First-principles data

When hexagonal Na3Be3SiAs2 in P-6m2 is calculated with DFT-r2SCAN, the calculated band gap is 0.00 eV.
We ran r2SCANh on monoclinic LiCuGa2O4 in Pc and found that its calculated band gap is 1.07 eV.